N-type conduction in hexagonal SrNb4O11 [P6322] was studied in r²SCAN + SOC, where its thermoelectric power at 900 K and a carrier density of 1e+18 cm⁻³ equals -817 μV K⁻¹, its thermoelectric power at 900 K and a carrier density of 1e+19 cm⁻³ equals -618 μV K⁻¹, its thermoelectric power at 900 K and a carrier density of 1e+20 cm⁻³ equals -420 μV K⁻¹ and its thermoelectric power at 900 K and a carrier density of 1e+21 cm⁻³ equals -223 μV K⁻¹. orthorhombic RbCsGaF5 [Pmmm] was studied in DFT-PBEsol, where its wavenumber of the lowest-lying optical phonon at the Brillouin zone centre (negative if imaginary) equals 52.83 1/cm, its mean electronic dielectric constant ε_∞ equals 2.093 and its polarization-averaged long-wavelength refractive index equals 1.447. tetragonal BaRh2B2 [I4/mmm] was studied in DFT-r2SCAN, where its mean Ba on-site force constant equals 63 N/m, its mean Rh on-site force constant equals 270 N/m and its mean B on-site force constant equals 158 N/m. Within r²SCAN+rVV10, triclinic TlBi2Br7 [P-1] is found to have a 4p-projected electron count per Br site in the occupied bands of 5.4 and a Br 4p-band center vs. VBM (occupied states) of -1.47 eV. Within r²SCAN+U, a (10-10)-oriented trigonal Li2BaMnV2O8 surface [P-3] is found to have a surface energy σ of 0.85 J/m^2. orthorhombic NH4FrF2 [Pnma] was studied in DFT-r2SCAN, where its energy above the convex hull equals 0.0 meV/atom, its density equals 4.36 g cm⁻³ and its formation enthalpy with spin-orbit coupling equals -1.399 eV atom⁻¹. Within r²SCAN+U, an upper bound, monoclinic Zn2MnO3 [Cc] is found to have a ferroelectric double-well depth of 39.5 meV/atom and a barrier height ΔE for switching the polarization from +P to −P of 39.5 meV/atom. Within PBEsol+DMFT at 600 K with J = 0.85 eV and a fixed double counting, orthorhombic Zr3Cr2Ga6 [Pmmn] (j: 0.85, double counting: fixed, bands: pbesol, kelvin: 600) is found to have a proportion of states on the magnetic ions at the poorer edge of the DMFT band gap, defined as 0 if the gap is absent or set by a broad band of 0.00 %. Within r²SCAN+rVV10, P4mm PbTiO3(100)/P63mc ZnS(10-10) is found to have a separation work of 0.834 J/m^2, a shortest interfacial contact distance of 1.99 Å and an interface dipole barrier of -1.10 eV. Ca2MgAl2 [Immm] was studied in DFT-r2SCAN, where its imaginary part of the dielectric constant due to interband transitions at 3 eV equals 6.0 and its imaginary part of the dielectric constant due to interband transitions at 5 eV equals 4.2. a (11-20)-oriented trigonal ordered Cd0.25Zn0.75Se0.5Te0.5 surface [P3m1] (10.5 Å thick film) was studied in HISS (remark: doubtful: it includes the strain energy of another functional's geometry), where its surface energy σ equals 0.19 J/m^2. Within DFT-r2SCAN, monoclinic CaGa4 [C2/m] is found to have a color coordinate L* of 82, a CIELAB a* of 0.00, a CIE 1976 b* coordinate of -4 and a colour coordinate C* (CIELAB) of 4. Within PET-OMat-S (machine-learned potential), MgHgS2 [Cm] is found to have a modulus of rigidity (Hill average) of 17.70 GPa, a VRH-averaged elastic modulus E of 47.69 GPa, a Poisson's ratio from the Hill-averaged bulk and shear moduli of 0.347, a v_L (polycrystal) of 3.961 km/s, a transverse sound velocity v_t of the polycrystalline aggregate of 1.917 km/s and a Debye temperature from elastic constants of 219.6 K. trigonal CS2O3F2 [P3121] (scheme: MBD, parts: molecules) was studied in HSE06+TS (on r²SCAN+rVV10's structures), where its HSE06+TS lattice energy equals 69.8 kJ/mol. Within r²SCAN+rVV10 shifted to the HSE06 gap, C20H11NO2 [C2/c] is found to have a static refractive index n(0) of 2.02, an optical dielectric constant of 4.07, a refractive index n (λ = 589 nm) of 2.18, a birefringence in the long-wavelength limit of 0.633, a birefringence at a wavelength of 589 nm of 0.877 and an optical absorption edge at 1 μm⁻¹ (direct transitions only) of 2.75 eV. monoclinic CoRh2Te4 [C2/m] was studied in DFT-r2SCAN, where its electric field gradient V_zz at Co equals -3.33 ×10²¹ V/m², its η_Q(Co) equals 0.83, its modulus of the cobalt nuclear quadrupole coupling e²Qq/h equals 33.8 MHz, its highest ν_NQR(Co) equals 6.70 MHz, its electric field gradient V_zz at Rh equals 2.37 ×10²¹ V/m² and its η_Q(Rh) equals 0.89. Within r²SCAN + SOC, monoclinic SrSnO3 [C2/c] is found to have a valence-band spin splitting of 0.00 meV, a valence-band spin-splitting coefficient α of 0.00 eV Å, a spin splitting of the conduction band of 0.00 meV and a spin-splitting coefficient α for conduction electrons of 0.00 eV Å. SrMgAl3 [I-4m2] was studied in DFT-PBEsol (remark: without LO-TO splitting), where its highest Γ-point phonon frequency equals 355 1/cm. cubic ScZnIn [F-43m] was studied in DFT-HSE06, where its wavenumber of the lowest-lying optical phonon at the Brillouin zone centre (negative if imaginary) equals 167.2 1/cm. Within r²SCAN+U, rhombohedral CoSnO3 [R-3] (600 K) is found to have a lattice thermal conductivity (k_L) of 5.1 W/m·K, an isotopically pure κ_ph of 5.1 W/m·K, a κ_L at 100 nm grain size of 3.6 W/m·K, a lattice thermal diffusivity of 1.5 mm²/s, a heat capacity at constant volume (C_v) of 3.38 MJ/(m³ K) and a heat-capacity-weighted mean anharmonic linewidth relative to frequency (%) of 3.6. Within DFT-r2SCAN, TiPt9In2 [P4/mmm] is found to have an electric field gradient V_zz at Ti of -0.26 ×10²¹ V/m², a η_Q(Ti) of 0.00, a modulus of the titanium nuclear quadrupole coupling e²Qq/h of 1.53 MHz, a highest ν_NQR(Ti) of 0.328 MHz, an electric field gradient V_zz at In of 1.38 ×10²¹ V/m² and a η_Q(In) of 0.00. Within r²SCAN+rVV10, C7H12Cl3NO4 [P-1] is found to have a mean net atomic charge of C from Bader analysis of 0.61 e, a mean net atomic charge of H from Bader analysis of 0.20 e, a mean net atomic charge of O from Bader analysis of -1.25 e, a mean net atomic charge of N from Bader analysis of -1.17 e and a mean net atomic charge of Cl from Bader analysis of -0.17 e. LiGaSnSe4 [I-4] was studied in DFT-r2SCAN, where its hole effective mass (harmonic mean over directions) equals 0.482 m₀. Within DFT-r2SCAN, orthorhombic CoPd [Cmmm] is found to have a resistivity × MFP, worst axis of 12.6 ×10⁻¹⁶ Ω m² and a spin polarization P of the electric current of 64 %. Zr4Te5S [C2/m] (-1.5% biaxial strain in the (010) plane) was studied in PET-OMAD-S (machine-learned potential), where its strain energy per atom equals 4.176 meV/atom and its mean in-plane stress σ_∥ (positive = tensile) equals -1.849 GPa. Within DFT-r2SCAN, trigonal Ca2YS3 [P-3m1] is found to have a photon-energy span of the optically clear window above the lowest-lying plasmon mode of 1.90 eV, a hyperbolic bandwidth of 0.59 eV, a chroma in the L*a*b* color space of 35, a CIELAB L* of 30, an a* of 34 and a yellowness (b*) of -8. orthorhombic Na3Pm2(BO3)3 [Amm2] was studied in DFT-r2SCAN (remark: 4f levels left out), where its energy above the convex hull equals 0.0 meV/atom and its density equals 4.45 g cm⁻³. tetragonal Cu2FeSiSe4 [I-42m] (300 K) was studied in DFT-r2SCAN, where its cubic-to-harmonic force ratio in percent at classical thermal displacements equals 21, its percentage share of four-phonon interactions in the scattering of heat-conducting phonons equals 14 and its percentage contribution of tunneling to thermal conductivity equals 2. Within r²SCAN+rVV10, monoclinic Ba3In2P4 [C2/c] (300 K) is found to have a cubic-to-harmonic force ratio in percent at classical thermal displacements of 20, a percentage share of four-phonon interactions in the scattering of heat-conducting phonons of 12 and a percentage contribution of tunneling to thermal conductivity of 8. tetragonal Ru6CoNi3 [P4mm] was studied in DFT-PBEsol (remark: doubtful), where its average DOS within approximately ±0.2 eV of the Fermi level equals 1.315 states/eV per atom and its largest on-site spin moment equals 0.881 μB. orthorhombic K2CuC2O6 [Fdd2] was studied in LDA+U, where its net magnetization equals 0.09 μB/atom. trigonal NaLi2AcP2 [P-3m1] (-1.5% isotropic strain within the (0001) plane) was studied in DFT-r2SCAN, where its strain energy per atom equals 3.665 meV/atom and its mean in-plane stress σ_∥ (positive = tensile) equals -1.977 GPa.